Computed values

| Crystal | Functional | Result |
|---|---|---|
| Ti5Si3(10-11)/ZrSe3(001) | r2SCAN+rVV10 | shortest nearest-neighbour distance across the interface 2.41 angstrom; interface dipole -1.16 eV |
| Ti2AlN(0001)/MgAl2O4(111) | r2SCAN+rVV10 | shortest nearest-neighbour distance across the interface 2.12 angstrom |
| P213 CoSi(100) on Pm-3m Ca3PN(100) | r2SCAN+rVV10 | shortest nearest-neighbour distance across the interface 1.77 angstrom; interface dipole 2.17 eV |
| Gd2BiO2(001)/NaTmS2(10-14) | r2SCAN+rVV10 | shortest nearest-neighbour distance across the interface 2.82 angstrom; interface dipole 1.09 eV |